First-principles data

Ge3SeTe2 (Immm, no. 71) was studied in DFT (PBEsol), where its unit cell volume (12 atoms) equals 291.7 Å³. Within r2SCAN+rVV10, AgAl2Cl8 (C2/m) is found to have a unit cell volume of 583.9 Å³, a number of atoms in the cell of 22 and a volume per atom of 26.54 Å³. Within GAM, Hg4PbSe2Te3 (R3m, no. 160) is found to have a cell volume V (hexagonal axes, Z = 3) of 1169 Å³. ordered SrPtSi0.5Ge2.5 (Amm2, no. 38) was studied in r2SCAN meta-GGA, where its conventional cell volume equals 404.4 Å³, its number of atoms in the cell equals 20 and its volume per atom equals 20.22 Å³. Hf2Ni2Ga (P4/mbm, no. 127) was studied in DFT (PBEsol), where its volume of the unit cell equals 154.2 Å³ and its number of atoms in the cell equals 10. Within DFT (PBEsol), HgZnSe2 (P3m1) is found to have a volume of the unit cell of 102.4 Å³ and a number of formula units Z of 1. α-SrTa2O6 was studied in DFT-LDA, where its unit-cell volume (36 atoms) equals 456.5 Å³. CoFeAs (F-43m, no. 216) was studied in r2SCAN meta-GGA (remark: doubtful), where its cell volume V equals 161.8 Å³ and its number of formula units Z equals 4. Within HSE06 hybrid DFT, Cr7Ge (Pm-3, no. 200) is found to have a unit cell volume (8 atoms) of 91.41 Å³ and a volume per atom of 11.43 Å³. Sr4V3O10 (Immm, no. 71) was studied in r2SCAN+U, where its unit cell volume (Z = 2) equals 414.5 Å³. Within AM05, Ba2PtSi (R3m) is found to have a cell volume (hexagonal axes, Z = 3) of 431.1 Å³ and a volume per atom of 35.92 Å³. Within DFT (PBEsol), SrLa (Pm-3m, no. 221) is found to have a unit cell volume (Z = 1) of 83.92 Å³.